1. monoclinic LaAl$_3$O$_6$ [C2/c, no. 15]: r2SCAN net magnetic moment μ 0.00 Bohr magnetons per atom
2. K2CoF5 [Pmmm]: r²SCAN+U formation energy from the elements -2.66 eV atom⁻¹
3. tetragonal BaSn$_2$Te$_2$Se [I4/mmm, no. 139]: r²SCAN+rVV10 atomic volume 33.5 Å^3/atom
4. monoclinic MgGa$_2$S$_4$ [C2/c, no. 15]: r2SCAN (remark: without LO-TO splitting) highest optical phonon frequency at Γ 450 cm-1
5. HfPt9Zn2 [P4/mmm]: r2SCAN formation energy from the elements -0.65 eV atom⁻¹
6. α-Pt$_2$Si(101) deposited on trigonal CaO$_2$H$_2$(0001): r²SCAN+rVV10 (remark: this method failed a lab check: work of separation) ideal work of separation 0.40 J/m^2
7. hexagonal PbTe [P6$_3$/mmc, no. 194]: r²SCAN+rVV10 effective hole mass parallel to the ab plane 0.39 m₀, c-axis hole mass m$_h$,c 0.14 m₀ [experimental value: PbTe (Fm-3m): hole mass 0.2 m_e (overall value); PbTe (halite, Fm-3m): hole mass 0.14 m_e (density-of-states)]
8. hexagonal Ce$_3$TiSb$_5$ [P6$_3$/mcm, no. 193]: r²SCAN+rVV10 cerium 5d occupation number per atom 2.2, cerium 4f occupation number per atom 1.2, centre of gravity of the occupied Ce 4f states with respect to the Fermi energy -0.46 eV, titanium 3d occupation number per atom 2.9, centre of gravity of the occupied Ti 3d states with respect to the Fermi energy -1.93 eV, antimony 5s occupation number per atom 1.5
9. trigonal InGeS$_3$ [P$\bar{3}$1m, no. 162], (2$\bar{1}$$\bar{1}$5) surface plane, terminated by 0.5 S (out of InGeS$_3$), with Ge$_{0.5}$S$_{1.5}$ (out of InGeS$_3$), InGe$_{0.5}$S$_{1.5}$ (out of InGeS$_3$), InGeS$_{2.5}$ (out of InGeS$_3$) and InGeS$_3$ beneath: r²SCAN+rVV10 filled surface-state level above E$_v$ 0.81 eV, mean in-plane tensile surface stress 0.2 N/m
10. HfB2 on ZnO(10-10): r²SCAN with HSE06 band edges (remark: this method failed its lab check) E$_c$ − E$_F$ at the interface 0.07 eV, E$_F$ − E$_v$ at the interface 2.43 eV
11. FeCo3P4 [Pm]: r2SCAN magnetic moment at the Fe site 0.04 μ_B
12. monoclinic Rb$_2$SrNpTe$_4$ [P2/m, no. 10]: r²SCAN+rVV10 Np spin moment magnitude (with SOC) 3.12 μ_B
13. trigonal U$_2$H$_2$Br$_3$Cl [P3m1, no. 156]: r²SCAN+rVV10 net magnetic moment μ 0.00 Bohr magnetons per atom
14. orthorhombic Sr$_2$BiSnS$_5$ [Cmc2$_1$, no. 36]: r²SCAN+rVV10 formation energy from the elements -1.32 eV atom⁻¹
15. tetragonal HfZrMoRh [P4mm, no. 99], under an applied pressure of 6 GPa: PBEsol lowest zone-centre optic mode frequency (negative when imaginary) 100.6 cm-1
16. rhombohedral Cs$_2$Co$_3$FeF$_{12}$ [R$\bar{3}$m, no. 166]: r²SCAN+U net magnetic moment μ 0.28 Bohr magnetons per atom
17. orthorhombic Mg$_2$CoIrGe$_2$ [Ibam, no. 72]: r2SCAN atomic volume 16.3 Å^3/atom
18. monoclinic Tl$_4$OBrF [P2$_1$/m, no. 11]: r²SCAN+rVV10 V$_{zz}$ at the O nucleus -1.22 ×10²¹ V/m², EFG asymmetry parameter η at the O site 0.56, abs(C$_Q$) for O 0.752 MHz, highest O NQR frequency 0.214 MHz, V$_{zz}$ at the Br nucleus -6.58 ×10²¹ V/m², EFG asymmetry parameter η at the Br site 0.14
19. tetragonal BaNi$_2$SnSb [P4/nmm, no. 129]: r2SCAN imaginary part of the dielectric constant due to interband transitions at 0.5 eV 45, imaginary part of the dielectric constant due to interband transitions at 0.75 eV 33, imaginary part of the dielectric constant due to interband transitions at 1 eV 24, imaginary part of the dielectric constant due to interband transitions at 1.25 eV 16, imaginary part of the dielectric constant due to interband transitions at 1.5 eV 13, imaginary part of the dielectric constant due to interband transitions at 2 eV 8.3
20. C8H8N2Br2 [C2/m]: r²SCAN+rVV10 hydrostatic pressure coefficient of the energy gap -33.5 meV/GPa, theoretical slope of E$_g$ versus the natural logarithm of volume 0.37 eV, theoretical dE_g^dir/d ln V 0.37 eV, hydrostatic bulk modulus 11.1 GPa
21. cubic Bi$_4$Fe$_3$O$_{12}$ [I$\bar{4}$3d, no. 220]: r²SCAN+U atomic volume 14.4 Å^3/atom
22. tetragonal CdSnZn$_2$Te$_4$ [I$\bar{4}$, no. 82]: r2SCAN atomic volume 34.1 Å^3/atom
23. K2TlInCl6 [R3]: r²SCAN+rVV10 energy above the convex hull 48 meV atom⁻¹, cohesive energy per atom 3.22 eV atom⁻¹, ρ$_{calc}$ 3.27 g cm⁻³, formation energy E$_f$ calculated with spin–orbit coupling (SOC) -1.731 eV atom⁻¹
24. rhombohedral ordered MgSe$_{0.5}$S$_{0.5}$ [R$\bar{3}$m, no. 166]: r2SCAN wavenumber of the most intense Raman band 350 cm-1, area % of the strongest Raman peak 93, absolute Raman efficiency of the dominant peak 28 ×10⁻⁹ per cm per sr, total Raman scattering efficiency S 30 ×10⁻⁹ per cm per sr, mean ε$_∞$ 5.33